* ZnIn2SnN4 [Pmn2_1]: r2SCAN+rVV10 net magnetic moment 0.00 μB/formula unit
* Li2Ga3 [R-3m]: r2SCAN net magnetic moment 0.00 μB/formula unit